DFT results

compound & symmetry & method & result \\
\hline
rhombohedral Ba3Pt2O9 (barium platinum oxide) & #167 & DFT (r2SCAN) & number of electrons in occupied 5p states per Ba atom 5.9; occupied Ba 5p band center relative to the Fermi level -11.22 eV; number of electrons in occupied 5d states per Pt atom 7.2; occupied Pt 5d band center relative to the Fermi level -5.20 eV; number of electrons in occupied 2p states per O atom 4.9; occupied O 2p band center relative to the Fermi level -2.90 eV \\
tetragonal CeYO2I2 & #99 & r2SCAN+rVV10 & number of electrons in occupied 2p states per O atom 4.8; occupied O 2p band centre relative to the VBM -5.01 eV; number of electrons in occupied 5p states per I atom 5.3; occupied I 5p band centre relative to the VBM -3.68 eV \\
SrSnV2O8 & C2/c & DFT (r2SCAN) & number of electrons in occupied 5s states per Sn atom 0.6; occupied Sn 5s band centre relative to the VBM -6.23 eV; number of electrons in occupied 5p states per Sn atom 0.8; occupied Sn 5p band centre relative to the VBM -3.94 eV; number of electrons in occupied 3d states per V atom 2.9; occupied V 3d band centre relative to the VBM -2.78 eV \\
trigonal TiV3C2As2 & #156 & DFT (r2SCAN) & number of electrons in occupied 4s states per As atom 1.6; occupied As 4s band center relative to the Fermi level -11.87 eV; number of electrons in occupied 4p states per As atom 3.7; occupied As 4p band center relative to the Fermi level -4.10 eV \\
Sc2Ir2Ga & Immm & DFT (r2SCAN) & number of electrons in occupied 3d states per Sc atom 1.7; occupied Sc 3d band center relative to the Fermi level -2.64 eV; number of electrons in occupied 5d states per Ir atom 8.1; occupied Ir 5d band center relative to the Fermi level -2.98 eV; number of electrons in occupied 4s states per Ga atom 1.3; occupied Ga 4s band center relative to the Fermi level -7.34 eV \\
Zn6Ga12Al & R-3 & DFT (r2SCAN) & number of electrons in occupied 3d states per Zn atom 9.9; occupied Zn 3d band center relative to the Fermi level -7.89 eV; number of electrons in occupied 4s states per Ga atom 1.2; occupied Ga 4s band center relative to the Fermi level -6.17 eV; number of electrons in occupied 4p states per Ga atom 2.3; occupied Ga 4p band center relative to the Fermi level -3.98 eV \\
monoclinic Ba6AgN3 (barium silver nitride) & #11 & r2SCAN+rVV10 & number of electrons in occupied 4d states per Ag atom 9.9; occupied Ag 4d band center relative to the Fermi level -5.15 eV; number of electrons in occupied 5p states per Ba atom 5.9; occupied Ba 5p band center relative to the Fermi level -13.84 eV; number of electrons in occupied 2p states per N atom 4.7; occupied N 2p band center relative to the Fermi level -1.95 eV \\
orthorhombic Ho3Pt2Ga9 intermetallic & #71 & DFT (r2SCAN) & number of electrons in occupied 5d states per Ho atom 2.2; occupied Ho 5d band center relative to the Fermi level -2.74 eV; number of electrons in occupied 5d states per Pt atom 8.9; occupied Pt 5d band center relative to the Fermi level -3.98 eV; number of electrons in occupied 4s states per Ga atom 1.0; occupied Ga 4s band center relative to the Fermi level -7.13 eV \\